DFT results

With r2SCAN meta-GGA, we obtain for NbW7 [P4/mmm] a net moment per formula unit of 0.00 μB. With r2SCAN+U, we obtain for NiCuCaF6 [P42nm, #102] a net moment per formula unit of 0.00 μB. Calculations on IrN [F-43m, #216] with r2SCAN meta-GGA yield a net moment per formula unit of 0.00 μB. With r2SCAN meta-GGA, we obtain for Lu3RbO4F2 [P-3m1, #164] a net moment per formula unit of 0.00 μB. With r2SCAN meta-GGA, we obtain for Ruddlesden-Popper Al2La2SrO7 a net moment per formula unit of 0.00 μB. Calculations on CrRb3Te4 [I-43m, #217] with SOGGA (remark: another spin order may be lower) yield a net moment per formula unit of 1.00 μB. Calculations on NiGaInScO6 [R3, #146] with r2SCAN meta-GGA (remark: another spin order may be lower) yield a net moment per formula unit of 1.0 μB. With r2SCAN meta-GGA, we obtain for Mo7AuBa24O48 [P-1, #2] a net moment per formula unit of 0.99 μB. Calculations on NiPt2Sc [P4/mmm, #123] with HSE06 hybrid DFT yield a net moment per formula unit of 0.81 μB. Calculations on LiMgRh2B [P4/mbm] with DFT (PBE) yield a net moment per formula unit of 0.00 μB. With r2SCAN+U, we obtain for RbNiZrF7 [Amm2] a net moment per formula unit of 0.00 μB. With r2SCAN meta-GGA, we obtain for SnMgO3 [Pnma, #62] a net moment per formula unit of 0.00 μB. With r2SCAN+D4, we obtain for Mo4P3Te2 [R-3m, #166] a net moment per formula unit of 0.00 μB. Calculations on Ru4TcNb4Y [P4/m, #83] with r2SCAN meta-GGA yield a net moment per formula unit of 0.00 μB. Calculations on NiIrFeNb [Pmmm, #47] with PBEsol+SOC yield a net moment per formula unit of 1.57 μB. Calculations on InPtY [P-62m, #189] with r2SCAN meta-GGA yield a net moment per formula unit of 0.00 μB. With r2SCAN meta-GGA, we obtain for IrRhLa2P2O2 [P-4m2, #115] a net moment per formula unit of 0.00 μB. Calculations on GaTlCr4 [P4/nmm, #129] with DFT (PBEsol) (remark: doubtful) yield a net moment per formula unit of 0.28 μB. Calculations on Al3Pt4La2 [Cmce, #64] with r2SCAN meta-GGA yield a net moment per formula unit of 0.00 μB. With r2SCAN meta-GGA, we obtain for LiBa2IO6 [Fm-3m] a net moment per formula unit of 0.00 μB. Calculations on CoScY2Ca [P4/mmm, #123] with r2SCAN meta-GGA yield a net moment per formula unit of 0.00 μB. Calculations on BeMgP2O7 [P1, #1] with HSE06 hybrid DFT yield a net moment per formula unit of 0.00 μB. With PBE+U, we obtain for Sr2GdIrO6 [R-3] (remark: another spin order may be lower) a net moment per formula unit of 5.0 μB. With r2SCAN meta-GGA, we obtain for MoO3 [Pc] a net moment per formula unit of 0.00 μB.